Q: What does MACE-MPA-0 (machine-learned potential) give for Al2Ti in Fm-3m?
A: The unit cell volume is 230.5 Å³ and the number of atoms in the cell is 12.

Q: What does r²SCAN give for CeIn3 in Pm-3m?
A: The volume of the unit cell (Z = 1) is 103.6 Å³ and the volume per atom is 25.90 Å³.